Calculated properties

## Mo₃PTe₃ (P6₃/m), element: Te
a learned potential, harmonic, on a structure that the potential relaxed and DFT didn't results
ratio of the lowest phonon gap's upper edge to its lower (1 if there is no gap) by a learned potential: 1.36
zero-point energy by a learned potential: 32.9 meV per atom
vibrational entropy at 298 K by a learned potential: 233.1 J/(mol K)
mean frequency of Te's vibrations by a learned potential: 135 cm⁻¹
root-mean-square displacement of Te along one axis at 298 K by a learned potential: 0.078 Å

## palladium hydride (PdH) (F4̄3m)
a learned potential, harmonic, on a structure that the potential relaxed and DFT didn't results
ratio of the lowest phonon gap's upper edge to its lower (1 if there is no gap) by a learned potential: 4.16
zero-point energy by a learned potential: 102.5 meV per atom
vibrational entropy at 298 K by a learned potential: 42.0 J/(mol K)

## BeMnAl2O6 (P21)
PET-OMat, harmonic (on a structure that the potential relaxed and DFT didn't) results
ratio of the lowest phonon gap's upper edge to its lower (1 if there is no gap) by a learned potential: 1.06
zero-point energy by a learned potential: 89.7 meV per atom
vibrational entropy at 298 K by a learned potential: 113 J/(mol K)
harmonic heat capacity at 298 K by a learned potential: 162 J/(mol K)

## LaMgOsH₆ (F4̄3m), element: H
PET-MAD, harmonic (on a structure that the potential relaxed and DFT didn't) results
ratio of the lowest phonon gap's upper edge to its lower (1 if there is no gap) by a learned potential: 1.08
zero-point energy by a learned potential: 140.3 meV per atom
vibrational entropy at 298 K by a learned potential: 143.1 J/(mol K)
harmonic heat capacity at 298 K by a learned potential: 115.2 J/(mol K)
mean frequency of H's vibrations by a learned potential: 1066 cm⁻¹
root-mean-square displacement of H along one axis at 298 K by a learned potential: 0.175 Å

## LiH3SO5 (R3)
a learned potential, harmonic, on a structure that the potential relaxed and DFT didn't results
ratio of the lowest phonon gap's upper edge to its lower (1 if there is no gap) by a learned potential: 1.52
zero-point energy by a learned potential: 159.8 meV per atom
vibrational entropy at 298 K by a learned potential: 147 J/(mol K)

## ordered Cs₀.₂Rb₀.₈F (C2/m)
PET-MAD, harmonic (on a structure that the potential relaxed and DFT didn't) results
ratio of the lowest phonon gap's upper edge to its lower (1 if there is no gap) by a learned potential: 1.14
zero-point energy by a learned potential: 23.6 meV per atom
vibrational entropy at 298 K by a learned potential: 82.4 J/(mol K)
harmonic heat capacity at 298 K by a learned potential: 48.0 J/(mol K)

## Cs2Ag2La2BrCl9 (C2), element: Ag
PET-MAD, harmonic (on a structure that the potential relaxed and DFT didn't) results
ratio of the lowest phonon gap's upper edge to its lower (1 if there is no gap) by a learned potential: 1
zero-point energy by a learned potential: 21.0 meV per atom
vibrational entropy at 298 K by a learned potential: 725 J/(mol K)
harmonic heat capacity at 298 K by a learned potential: 387 J/(mol K)
mean frequency of Ag's vibrations by a learned potential: 54 cm⁻¹
root-mean-square displacement of Ag along one axis at 298 K by a learned potential: 0.271 Å

## Re₃SnAs₂P₄ (I4/mmm), element: Sn
a learned potential, harmonic, on a structure that the potential relaxed and DFT didn't results
ratio of the lowest phonon gap's upper edge to its lower (1 if there is no gap) by a learned potential: 1
zero-point energy by a learned potential: 44.6 meV per atom
vibrational entropy at 298 K by a learned potential: 251 J/(mol K)
mean frequency of Sn's vibrations by a learned potential: 164 cm⁻¹
root-mean-square displacement of Sn along one axis at 298 K by a learned potential: 0.061 Å

## Ba4Sb2O (I4mm)
a learned potential, harmonic, on a structure that the potential relaxed and DFT didn't results
ratio of the lowest phonon gap's upper edge to its lower (1 if there is no gap) by a learned potential: 1.12
zero-point energy by a learned potential: 20.2 meV per atom
vibrational entropy at 298 K by a learned potential: 320.6 J/(mol K)

## KSrCoF₆ (P1̄)
a learned potential, harmonic, on a structure that the potential relaxed and DFT didn't results
ratio of the lowest phonon gap's upper edge to its lower (1 if there is no gap) by a learned potential: 1.04
zero-point energy by a learned potential: 49.5 meV per atom
vibrational entropy at 298 K by a learned potential: 234.0 J/(mol K)

## RbBaGdH₆ (P6̄)
PET-OMat, harmonic (on a structure that the potential relaxed and DFT didn't) results
ratio of the lowest phonon gap's upper edge to its lower (1 if there is no gap) by a learned potential: 2.85
zero-point energy by a learned potential: 101.3 meV per atom
vibrational entropy at 298 K by a learned potential: 170.1 J/(mol K)
harmonic heat capacity at 298 K by a learned potential: 129.6 J/(mol K)

## ScPdZn (P6̄2m)
a learned potential, harmonic, on a structure that the potential relaxed and DFT didn't results
ratio of the lowest phonon gap's upper edge to its lower (1 if there is no gap) by a learned potential: 1
zero-point energy by a learned potential: 27.0 meV per atom
vibrational entropy at 298 K by a learned potential: 110.4 J/(mol K)